- O6 Pb1 Te1 V1 [#163]: r²SCAN formation enthalpy -1.7 eV per atom
- CoPdAg2In [P3m1]: GGA-PBEsol transverse sound velocity vt of the polycrystalline aggregate 1.418 km/s, Debye temperature from elastic constants 184.6 K
- Ge1 Ir1 Tm1 [#62]: r²SCAN n(Tm 5d) per atom summed over filled states 2.2, mean energy of the filled thulium 5d states measured from the Fermi level -2.92 eV, n(Ir 5d) per atom summed over filled states 8.0, mean energy of the filled iridium 5d states measured from the Fermi level -3.00 eV, n(Ge 4s) per atom summed over filled states 1.3, mean energy of the filled germanium 4s states measured from the Fermi level -9.60 eV
- Br1 H1 K1 [#12]: r2SCAN+rVV10 EFG tensor eigenvalue Vzz for K 0.80 ×10²¹ V/m², (Vxx − Vyy)/Vzz at the K site 0.38, magnitude of the K quadrupole coupling constant 1.16 MHz, max. NQR freq. (K) 0.596 MHz, EFG tensor eigenvalue Vzz for H 3.07 ×10²¹ V/m², (Vxx − Vyy)/Vzz at the H site 0.03
- TaPNCl7 [P21/c], neutral N vacancy, N-rich: r2SCAN+rVV10 formation energy E_f 1.7 eV
- SrSiP2 [I-42d], electrons: HSE06+SOC 600 K Seebeck coefficient when doped to 1e+18 carriers per cubic centimeter -698 uV/K, 600 K Seebeck coefficient when doped to 1e+19 carriers per cubic centimeter -500 uV/K, 600 K Seebeck coefficient when doped to 1e+20 carriers per cubic centimeter -308 uV/K, 600 K Seebeck coefficient when doped to 1e+21 carriers per cubic centimeter -134 uV/K
- Cu1 Hg2 Te3 [#44]: r2SCAN+rVV10 average volume per atom 31 Å^3/atom
- Mg1 Te2 Zn1 [#115], cobalt-on-magnesium substitution: HSE (0/−1) CTL above the VBM 2.00 eV, (0/−1) CTL below the CBM 0.55 eV
- Al1 Nb12 Zn3 [#47]: r²SCAN partial DOS of Nb 4d states at EF per eV and Nb atom 1.17, partial DOS of Zn 3d states at EF per eV and Zn atom 0.038, partial DOS of Al 3p states at EF per eV and Al atom 0.28
- Ba1 Cr1 Cu1 Se3 [#63]: r2SCAN+SOC Cu orbital moment for magnetization along the b axis 0.004 μ_B, orbital magnetic moment of copper with spins along the a axis 0.002 μ_B
- Br1 Cl5 Pu2 [#6]: r2SCAN+U EFG tensor eigenvalue Vzz for Br -8.49 ×10²¹ V/m², (Vxx − Vyy)/Vzz at the Br site 0.76, magnitude of the Br quadrupole coupling constant 63.3 MHz, max. NQR freq. (Br) 34.6 MHz
- Ca3 Hf1 O7 Zr1 [#107]: WC calculated direct band gap 3.454 eV